First-principles data

Task: estimate the DFT (PBEsol) result for antimony at the vanadium position (12-fold site) in V₃B₂ (space group #127) (on 1 of 18 sublattice sites).
Answer: density of states N(E) averaged over approximately EF ± 0.4 eV 0.393 states/eV per atom

Q: What does r2SCAN with HSE06 band edges give for a Tc₃Ni/a-Al₂O₃ gate stack (remark: a learned potential made the glass; doubtful)?
A: The p-type Schottky barrier is 4.052 eV.

Q: What does HSE06+BSE give for CaFI (space group #129)?
A: The exciton binding energy (lowest direct state) is 0.676 eV, the energy of the first bright exciton is 4.950 eV and the n_BSE(589 nm) is 2.067.

Task: estimate the r2SCAN+U result for ScNiAgF₆ (space group #163).
Answer: valence band effective density of states Nv at room temperature 2.5e+21 per cm³, splitting between the top valence band and the next same-spin band 0.00 eV and energy separation between the spin-up and spin-down valence-band maxima 0.02 eV

Q: What does r2SCAN+D3(BJ) give for an ultrathin sheet of 2H-WS₂ (space group #194) (2 ML) (remark: doubtful)?
A: The CBM effective mass is 0.30 m0.

Q: What does r2SCAN+rVV10 give for IrSe₂F (space group #156)?
A: The Vzz(F) is 23.0 ×10²¹ V/m² and the asymmetry parameter η of the F EFG tensor is 0.00.

Q: What does r2SCAN+SOC give for Ba6Zn2HgIn3 (space group Immm) (+4.5% shear strain between [010] and [100])?
A: The density of states N(E) averaged over approximately EF ± 0.4 eV is 0.745 states/eV per atom.

Task: estimate the HISS+SOC result for MgIr3 (space group Imm2).
Answer: average volume per atom 14 A^3/atom

Task: estimate the r2SCAN meta-GGA result for Sn₄Zn₃ScSr₂ (space group #115).
Answer: average interband ε₂ between 800 and 2500 nm 17

Q: What does r2SCAN meta-GGA give for Ba2Pd6SnAs (space group R-3m)?
A: The bulk modulus B0 is 85 GPa.

Task: estimate the optB88-vdW result for wurtzite MgTe.
Answer: a-axis lattice constant 4.594 Å and lattice constant c 7.467 Å
When MgTe (P63mc) is measured, a = 4.53, c = 7.34 Å (wurtzite).

Q: What does r2SCAN+rVV10 give for Bi₄Sc₂Ba₃ (space group #12)?
A: The worst-axis ρ0λ is 849 ×10⁻¹⁶ Ω m².

Task: estimate the r2SCAN meta-GGA result for CoMn₃(112) (space group #71) (top layer CoMn3, then CoMn3).
Answer: vacuum work function 4.6 eV

Q: What does r2SCAN shifted to the HSE06 gap give for CaCu2GeSe4 (space group I-42m)?
A: The calculated onset–gap separation (E_onset − E_gap) is 0.11 eV, the photon energy hν at the 10 per micron onset of direct absorption is 2.42 eV, the α_dir(589 nm) is 3.5 per μm and the ideal PCE at 0.5 μm absorber thickness (direct transitions only) is 23.4 %.

Q: What does r2SCAN+rVV10 give for CuSO₄ (space group #50)?
A: The CBM effective mass is 7.50 m0.

Q: What does r2SCAN+rVV10 give for Sr4As2N (space group I4/mmm)?
A: The interband part of Im ε(ω) at a photon energy of 3 eV is 3.3 and the interband part of Im ε(ω) at a photon energy of 5 eV is 8.0.